First-principles data

formula, space group, theory, result
TiV2Mo2, "Cmcm, #63", r2SCAN meta-GGA, energy above hull (E_hull) 45 meV per atom; crystal binding energy relative to isolated atoms 5.13 eV per atom; electronic density of states at the Fermi level N(EF) 0.99 per eV per atom; γ_band 11.70 mJ/(mol K²); calculated density 7.71 g/cm^3
CrNb3Te6, "P6322, #182", r²SCAN+rVV10, energy above hull (E_hull) 13 meV per atom; crystal binding energy relative to isolated atoms 4.44 eV per atom; electronic density of states at the Fermi level N(EF) 0.37 per eV per atom; γ_band 8.6 mJ/(mol K²); calculated density 7.35 g/cm^3; formation energy E_f calculated with spin–orbit coupling (SOC) -0.524 eV per atom
Pd2Pt8Al, "Immm, #71", r2SCAN meta-GGA, energy above hull (E_hull) 81 meV per atom; crystal binding energy relative to isolated atoms 5.41 eV per atom; electronic density of states at the Fermi level N(EF) 0.84 per eV per atom; γ_band 21.8 mJ/(mol K²); calculated density 17.24 g/cm^3; formation energy E_f calculated with spin–orbit coupling (SOC) -0.195 eV per atom
Ni2AlSi, "P4/mmm, #123", r2SCAN meta-GGA, energy above hull (E_hull) 49 meV per atom; crystal binding energy relative to isolated atoms 4.93 eV per atom; electronic density of states at the Fermi level N(EF) 0.23 per eV per atom; γ_band 2.16 mJ/(mol K²); calculated density 6.35 g/cm^3